Calculated properties

formula; symmetry; functional; quasiparticle renormalization factor Z at the VBM; spectral weight of the quasiparticle peak at the CBM
CuNbO3; P21/c; GW (G0W0 from r²SCAN); 0.61; 0.74